Computed values

RbPbIO6 (P6322), (0001) surface, ending in half a plane of Rb over 3 O
functional: r2SCAN meta-GGA
calculated E_g,surf: 2.05 eV

AlTe₅Y₆ (C2/m, No. 12)
functional: r²SCAN+rVV10
Te 5p orbital occupancy per atom: 4.5
Te 5p-band center vs. E_F (occupied states): -4.30 eV

BaS₆Y₄ (Cmcm, No. 63), (130) surface, terminated by Ba (out of BaS), with S (out of BaS) and 2 S beneath
functional: r2SCAN meta-GGA
Ba surface-atom displacement along the outward normal, referenced to the slab center: 0.03 angstrom

Cu₂P₃Sc₂ (C2/m, No. 12)
functional: r2SCAN meta-GGA
solar-weighted absorptance of an optically thick sample: 52 %
daylight transmission at 10 nm thickness: 25 %
hyperbolic bandwidth: 0.00 eV
mean ε2 over 800–2500 nm (interband only, no Drude term): 18

F₁₂Hg₄Ra (Im-3m, No. 229)
functional: HSE06 hybrid DFT
calculated energy gap including spin-orbit interaction: 0.00 eV

DyRuSi (Pnma)
functional: r2SCAN meta-GGA
remark: metallic, and in good metals electrons carry most of the heat
bulk modulus divided by modulus of rigidity: 2.48
longitudinal speed of sound: 4.88 km s⁻¹
shear wave velocity: 2.50 km s⁻¹
average elastic wave velocity v_m: 2.80 km s⁻¹
Debye temperature θ_D: 320 K
minimum lattice thermal conductivity: 0.81 W/(m K)

AgAu₆ (P4/mmm, No. 123)
functional: r2SCAN meta-GGA
electric field gradient V_zz at Ag: -0.64 ×10²¹ V/m²
EFG asymmetry (Ag): 0.00

Ag₂Ta (Cmcm, No. 63)
functional: PET-OMat-S (machine-learned potential)
min. optical phonon freq. at Γ (imag. as negative): 58.62 1/cm